Al5O3N3 (No. 25)
functional: r²SCAN
E_above_hull: 117 meV atom⁻¹
cohesive energy per atom: 5.99 eV atom⁻¹
D_calc: 3.01 g cm⁻³